Zn3NF3 (Pm-3m, no. 221)
functional: r2SCAN meta-GGA
EFG Vzz (Zn): -8.46 ×10²¹ V/m²
zinc electric field gradient (EFG) asymmetry parameter: 0.00
magnitude of the Zn quadrupole coupling constant: 25.0 MHz
highest NQR transition frequency for Zn: 7.49 MHz
EFG Vzz (N): 0.00 ×10²¹ V/m²
EFG Vzz (F): -7.80 ×10²¹ V/m²

La3Rh9P2 (P-3m1)
functional: r2SCAN meta-GGA
EFG Vzz (P): 0.22 ×10²¹ V/m²
phosphorus electric field gradient (EFG) asymmetry parameter: 0.00

Ti4Nb4Mo7Pb (Imma), far pair
functional: vdW-DF3-opt1
electronic DOS in a window of about ±0.4 eV centered on the Fermi energy: 0.966 states/eV per atom

Sn4SbSe3 (I4/mmm, no. 139)
functional: r²SCAN+rVV10
real part of the dielectric function at 633 nm: -0.71
imaginary part of the dielectric function at 633 nm: 33

VNbC (P3m1, no. 156), point defect v(C)^× (next to 6 V), 36-atom cell
functional: r²SCAN-L
electronic DOS in a window of about ±0.4 eV centered on the Fermi energy: 0.690 states/eV per atom

HfTiCu (P4/nmm)
functional: r2SCAN meta-GGA
remark: without LO-TO splitting
highest phonon wavenumber at q = 0 (without LO–TO splitting): 295 cm^-1

Cr2FeTe4 (C2/m, no. 12), (100) surface plane, terminated by a half-occupied layer of Fe, with 2 Te beneath
functional: r2SCAN meta-GGA
μ_loc (topmost Fe atoms): 3.24 μ_B
μ_loc (topmost Cr atoms): 3.27 μ_B

P substituting for Ge at the PdGe(001)/Ge(111) interface, 1.2×10¹⁴ per cm²
functional: HSE06 hybrid DFT
remark: an idealized interface; the same calculation in r2SCAN failed its lab check
energy on the substitutional site in the interior of Ge relative to the main interface site: 1.15 eV
ΔE (substituting for Ge in Ge atomic layer 3, relative to the main interface site): 0.66 eV
energy difference ΔE for Ge-site substitution in the first PdGe atomic layer, measured from the main interface site: 0.00 eV
energy at the Ge site in bulk PdGe relative to the main interface site: 0.80 eV

RbMo3Se3 (P63/m)
functional: HSE06 hybrid DFT
calculated band gap: 0.39 eV

WCoSmNaO6 (P21, no. 4)
functional: r²SCAN+U
formation energy per atom: -2.53 eV/atom

Sn2RuSc2 (C2/m, no. 12)
functional: r2SCAN meta-GGA
mean Bader effective charge QB of Sc: 1.53 e
mean Bader effective charge QB of Ru: -1.53 e
mean Bader effective charge QB of Sn: -0.76 e

Pt2AlO2 (P-3m1), (0001) surface
functional: r2SCAN meta-GGA
surface energy per unit area: 1.00 J m-2

IrNi3Ge4 (Pm, no. 6)
functional: r2SCAN meta-GGA
mean Ni Bader volume: 11.9 Å³
mean Ir Bader volume: 18.5 Å³
mean Ge Bader volume: 14.3 Å³

Cu4PtPd2 (Immm, no. 71)
functional: r2SCAN meta-GGA
ρλ product along the least favorable axis: 17.8 ×10⁻¹⁶ Ω m²

h-MnDyO3
functional: r2SCAN meta-GGA
remark: 4f moments left out; the magnetic order is undecided
net magnetic moment μ: 0.27 Bohr magnetons per atom

Sn3SrTe4 (R-3m, no. 166)
functional: r²SCAN+rVV10
calculated band gap: 0.40 eV

GaNi9Ge2 (P4/mmm, no. 123)
functional: r2SCAN meta-GGA
μ0M: 0.13 T
spin polarization of the density of states at the Fermi level: -76 %

P-3m1 SrMg2Bi2(0001) on P-3m1 SnS2(0001)
functional: r²SCAN+rVV10 with HSE06 band edges
valence band discontinuity ΔEv (positive if higher in the film): 2.53 eV
conduction band discontinuity ΔEc (positive if higher in the film): 0.813 eV

ordered Sc0.5Al0.5N (P2/m, no. 10), point defect Hg(Al) (site 1 of 3), 1 in 8
functional: HSE06 hybrid DFT
calculated max. energy gap near EF: 1.595 eV
calculated occupied-unoccupied gap: 0.000 eV

NbTi2ZrN4 (P2/m, no. 10)
functional: r2SCAN meta-GGA
interband contribution to ε2 at 3 eV: 2.6
interband contribution to ε2 at 5 eV: 5.7

P63/mmc Ti2AlN(0001) on F-43m BeSe(110)
functional: r²SCAN+rVV10 with HSE06 band edges
remark: this method failed a lab check: a barrier's change between two metals on one substrate
electron barrier height: 0.881 eV
hole barrier height: 2.45 eV

AlIrFeHf (F-43m, no. 216), at 300 K
functional: r2SCAN meta-GGA
Λ_median of heat-carrying phonons: 110 nm
median vg (heat carriers): 2.8 km s⁻¹
median τph (heat carriers): 38 ps

Au2PdMg3Y3 (P-62m, no. 189)
functional: r2SCAN meta-GGA
G: 22.9 GPa
Young's modulus: 62.3 GPa
Poisson's ratio: 0.36
calculated density: 6.94 g/cm³
K: 76.4 GPa
universal anisotropy index A^U: 0.80

Cr9Mn3S16 (R3m, no. 160)
functional: r2SCAN meta-GGA
charge-current spin polarization Pj: 100 %